Simulation summary

When CoMn2Ti2S8 (space group C2/m) is calculated with r²SCAN, the stiffness coefficient c46 is -7.4 GPa.
When Al4Pd8Ca (space group I4/mmm) is calculated with r²SCAN, the stiffness coefficient c11 is 243 GPa, the stiffness coefficient c12 is 118 GPa, the stiffness coefficient c13 is 86.2 GPa, the stiffness coefficient c33 is 224 GPa, the stiffness coefficient c44 is 36.8 GPa and the stiffness coefficient c66 is 55.6 GPa.
When Ti5Ge2As2 (space group Cmce) is calculated with r²SCAN, the stiffness coefficient c11 is 276 GPa, the stiffness coefficient c12 is 79.3 GPa, the stiffness coefficient c13 is 73.2 GPa, the stiffness coefficient c22 is 273 GPa, the stiffness coefficient c23 is 56.2 GPa and the stiffness coefficient c33 is 277 GPa.
When WSb2S (space group C2/m) is calculated with r²SCAN, the stiffness coefficient c46 is -6.8 GPa.
When InSbO3 (space group R-3) is calculated with r²SCAN+rVV10, the stiffness coefficient c11 is 148 GPa, the stiffness coefficient c12 is 52.2 GPa, the stiffness coefficient c13 is 15.6 GPa, the stiffness coefficient c33 is 23.2 GPa, the stiffness coefficient c44 is 11.0 GPa and the stiffness coefficient c14 is 2.4 GPa.
When Al5InCaBa4 (space group P-6m2) is calculated with r²SCAN, the stiffness coefficient c11 is 59.9 GPa, the stiffness coefficient c12 is 9.0 GPa, the stiffness coefficient c13 is 18.0 GPa, the stiffness coefficient c33 is 62.6 GPa and the stiffness coefficient c44 is 13.2 GPa.
We ran r²SCAN+rVV10 on C10H12F2O2S (space group P21) and found that its stiffness coefficient c46 is 1.0 GPa.
We ran r²SCAN on AuZnCuO4 (space group Imma) and found that its stiffness coefficient c11 is 252 GPa, its stiffness coefficient c12 is 102 GPa, its stiffness coefficient c13 is 50.2 GPa, its stiffness coefficient c22 is 275 GPa, its stiffness coefficient c23 is 66.1 GPa and its stiffness coefficient c33 is 56.8 GPa.
When Al3Mn4Sc2C3 (space group C2/c) is calculated with r²SCAN, the stiffness coefficient c46 is 1.7 GPa.
We ran r²SCAN on Os2BaP2 (space group I4/mmm) and found that its stiffness coefficient c11 is 235 GPa, its stiffness coefficient c12 is 101 GPa, its stiffness coefficient c13 is 60.7 GPa, its stiffness coefficient c33 is 112 GPa, its stiffness coefficient c44 is 31.2 GPa and its stiffness coefficient c66 is 116 GPa.
We ran r²SCAN on FeK2P2S6 (space group P21/c) and found that its stiffness coefficient c46 is 0.1 GPa.
When Ni2MgO3 (space group Immm) is calculated with r²SCAN+U, the stiffness coefficient c44 is 109 GPa, the stiffness coefficient c55 is 125 GPa and the stiffness coefficient c66 is 112 GPa.
We ran r²SCAN on BiTi4Hf (space group C2/m) and found that its stiffness coefficient c44 is 84.8 GPa, its stiffness coefficient c55 is 53.4 GPa, its stiffness coefficient c66 is 80.7 GPa, its stiffness coefficient c15 is -4.7 GPa, its stiffness coefficient c25 is -2.8 GPa and its stiffness coefficient c35 is 7.5 GPa.
We ran r²SCAN on ZrFe4Ge2 (space group Pnnm) and found that its stiffness coefficient c11 is 184 GPa, its stiffness coefficient c12 is 127 GPa, its stiffness coefficient c13 is 114 GPa, its stiffness coefficient c22 is 223 GPa, its stiffness coefficient c23 is 79.1 GPa and its stiffness coefficient c33 is 275 GPa.
We ran r²SCAN on Dy3Pt2Ga9 (space group Immm) and found that its stiffness coefficient c44 is 74.4 GPa, its stiffness coefficient c55 is 84.0 GPa and its stiffness coefficient c66 is 40.4 GPa.
We ran r²SCAN+rVV10 on C16H12CoN2O6 (space group P21/c) and found that its stiffness coefficient c44 is 9.3 GPa, its stiffness coefficient c55 is 18.2 GPa, its stiffness coefficient c66 is 8.4 GPa, its stiffness coefficient c15 is 21.7 GPa, its stiffness coefficient c25 is 5.6 GPa and its stiffness coefficient c35 is 9.0 GPa.
When Y2Cu2O5 (space group Pnma) is calculated with r²SCAN, the stiffness coefficient c11 is 172 GPa, the stiffness coefficient c12 is 83.7 GPa, the stiffness coefficient c13 is 63.8 GPa, the stiffness coefficient c22 is 277 GPa, the stiffness coefficient c23 is 91.3 GPa and the stiffness coefficient c33 is 174 GPa.
When HfAg2F6 (space group P21/c) is calculated with r²SCAN, the stiffness coefficient c46 is 0.4 GPa.
When Zn5Au4Ta (space group P4/mmm) is calculated with r²SCAN, the stiffness coefficient c11 is 194 GPa, the stiffness coefficient c12 is 115 GPa, the stiffness coefficient c13 is 133 GPa, the stiffness coefficient c33 is 154 GPa, the stiffness coefficient c44 is 59.4 GPa and the stiffness coefficient c66 is 35.5 GPa.
When Cu3TlS2 (space group C2/m) is calculated with r²SCAN, the stiffness coefficient c11 is 99.8 GPa, the stiffness coefficient c12 is 30.6 GPa, the stiffness coefficient c13 is 38.5 GPa, the stiffness coefficient c22 is 92.8 GPa, the stiffness coefficient c23 is 33.7 GPa and the stiffness coefficient c33 is 63.3 GPa.
When Ir2Nb5Ti (space group P-4m2) is calculated with r²SCAN, the stiffness coefficient c11 is 432 GPa, the stiffness coefficient c12 is 131 GPa, the stiffness coefficient c13 is 124 GPa, the stiffness coefficient c33 is 422 GPa, the stiffness coefficient c44 is 82.6 GPa and the stiffness coefficient c66 is 86.0 GPa.
When carbon dioxide-I is calculated with r²SCAN+rVV10, the stiffness coefficient c11 is 18.9 GPa, the stiffness coefficient c12 is 9.6 GPa and the stiffness coefficient c44 is 7.5 GPa.
We ran r²SCAN+rVV10 on Al2MgTe4 (space group R-3m) and found that its stiffness coefficient c11 is 70.8 GPa, its stiffness coefficient c12 is 26.7 GPa, its stiffness coefficient c13 is 10.5 GPa, its stiffness coefficient c33 is 41.1 GPa, its stiffness coefficient c44 is 10.3 GPa and its stiffness coefficient c14 is -1.3 GPa.
When Mn4GeS8 (space group F222) is calculated with r²SCAN, the stiffness coefficient c11 is 83.5 GPa, the stiffness coefficient c12 is 35.6 GPa, the stiffness coefficient c13 is 13.6 GPa, the stiffness coefficient c22 is 90.6 GPa, the stiffness coefficient c23 is 12.3 GPa and the stiffness coefficient c33 is 16.6 GPa.
When C20H38N2O8 (space group P-1) is calculated with r²SCAN+rVV10, the stiffness coefficient c44 is 8.0 GPa, the stiffness coefficient c55 is 8.1 GPa, the stiffness coefficient c66 is 5.2 GPa, the stiffness coefficient c14 is -0.7 GPa, the stiffness coefficient c15 is -4.0 GPa and the stiffness coefficient c16 is 1.2 GPa.
When Al4IrCa (space group Pmma) is calculated with r²SCAN, the stiffness coefficient c44 is 74.6 GPa, the stiffness coefficient c55 is 50.2 GPa and the stiffness coefficient c66 is 81.6 GPa.
We ran r²SCAN on BaAg2ZrF8 (space group P2/m) and found that its stiffness coefficient c11 is 50.2 GPa, its stiffness coefficient c12 is 34.7 GPa, its stiffness coefficient c13 is 29.1 GPa, its stiffness coefficient c22 is 114 GPa, its stiffness coefficient c23 is 36.1 GPa and its stiffness coefficient c33 is 64.8 GPa.
When SnInPt (space group F-43m) is calculated with r²SCAN, the stiffness coefficient c11 is 154 GPa, the stiffness coefficient c12 is 85.8 GPa and the stiffness coefficient c44 is 33.6 GPa.
When Nb3Pd2 (space group I4/mmm) is calculated with r²SCAN (remark: elastically unstable), the stiffness coefficient c11 is 348 GPa, the stiffness coefficient c12 is 110 GPa, the stiffness coefficient c13 is 132 GPa, the stiffness coefficient c33 is 341 GPa, the stiffness coefficient c44 is 81.6 GPa and the stiffness coefficient c66 is -12.0 GPa.
When Ga6RhCa (space group P4/mmm) is calculated with r²SCAN, the stiffness coefficient c11 is 129 GPa, the stiffness coefficient c12 is 39.7 GPa, the stiffness coefficient c13 is 67.2 GPa, the stiffness coefficient c33 is 124 GPa, the stiffness coefficient c44 is 30.0 GPa and the stiffness coefficient c66 is 28.4 GPa.
When Sn2ScY (space group Pmc21) is calculated with r²SCAN, the stiffness coefficient c44 is 37.3 GPa, the stiffness coefficient c55 is 67.0 GPa and the stiffness coefficient c66 is 29.9 GPa.
We ran r²SCAN+rVV10 on Ba2ZnAsN (space group P21/m) and found that its stiffness coefficient c11 is 78.7 GPa, its stiffness coefficient c12 is 28.2 GPa, its stiffness coefficient c13 is 34.5 GPa, its stiffness coefficient c22 is 108 GPa, its stiffness coefficient c23 is 27.8 GPa and its stiffness coefficient c33 is 77.6 GPa.